{"compound": "Au5Ba", "space_group": "P6/mmm", "method": "r²SCAN", "unit cell volume [Å³]": 134.1, "number of formula units Z": 1}
{"compound": "Mn2NH2", "space_group": "C2/m", "method": "r²SCAN", "volume of the conventional unit cell [Å³]": 80.00, "number of formula units Z": 2, "volume per atom [Å³]": 8.000}
{"compound": "Ba2Sb", "space_group": "I4/mmm", "method": "PBEsol", "volume of the conventional unit cell (12 atoms) [Å³]": 490.8}
{"compound": "AlTlPAs", "space_group": "I41md", "method": "TM", "unit cell volume (16 atoms) [Å³]": 322.8, "volume per atom [Å³]": 20.18}
{"compound": "LiNa7", "space_group": "P4/nmm", "method": "r²SCAN", "volume of the unit cell [Å³]": 569.4, "number of atoms in the cell": 16}
{"compound": "In2RhIr", "space_group": "Fm-3m", "method": "r²SCAN", "unit-cell volume (Z = 4) [Å³]": 265.9}
{"compound": "GaAlPt5", "space_group": "P4/mmm", "method": "optB88-vdW", "unit cell volume (7 atoms) [Å³]": 113.3}
{"compound": "InGa3O6", "space_group": "Cm", "method": "GFN1-xTB (tight binding)", "cell volume (20 atoms) [Å³]": 237.1, "volume per atom [Å³]": 11.85}
{"compound": "LaIr2B2N", "space_group": "I4/mmm", "method": "LDA", "volume of the conventional unit cell (12 atoms) [Å³]": 149.2}
{"compound": "ZrHfSi2SeS", "space_group": "P4mm", "method": "PET-OMAD-S (machine-learned potential)", "cell volume (6 atoms) [Å³]": 102.5}
{"compound": "CuSr2", "space_group": "Fm-3m", "method": "MACE-MPA-0 (machine-learned potential)", "unit cell volume [Å³]": 439.6, "number of formula units Z": 4}
{"compound": "Mg2V4CN", "space_group": "P-3m1", "method": "PBEsol", "unit cell volume [Å³]": 102.4, "number of atoms in the cell": 8, "volume per atom [Å³]": 12.81}
{"compound": "Ni7CoSi2", "space_group": "I4/mmm", "method": "MACE-MPA-0 (machine-learned potential)", "remark": "not the ground state", "unit-cell volume (Z = 2) [Å³]": 238.2, "volume per atom [Å³]": 11.91}
{"compound": "LiO2", "space_group": "Pbca", "method": "r²SCAN", "unit cell volume [Å³]": 115.0, "number of formula units Z": 4}
{"compound": "Ga4PSb3", "space_group": "P-43m", "method": "PET-OMat-S (machine-learned potential)", "unit cell volume [Å³]": 220.6, "number of formula units Z": 1}
{"compound": "ZrTa5Mo6", "space_group": "Immm", "method": "EAM (force field)", "unit-cell volume [Å³]": 407.9, "number of atoms in the cell": 24, "volume per atom [Å³]": 16.99}